First-principles data

Within GGA-PBEsol, LaZrCu (No. 63) is found to have a unit-cell volume (Z = 4) of 267.5 Å³ and a volume per atom of 22.29 Å³.

Within rev-vdW-DF2, MgZrPdZn (No. 216) is found to have a unit-cell volume (16 atoms) of 276.5 Å³.

Within GGA-PBEsol, HfPd4Zn5 (P4/mmm) is found to have a unit-cell volume of 144.1 Å³, a number of atoms in the cell of 10 and a volume per atom of 14.41 Å³.

Within r2SCAN+D3(BJ)-ATM, Ti2CN (No. 166) is found to have a unit-cell volume (hexagonal axes) of 116.7 Å³ and a number of formula units Z of 3.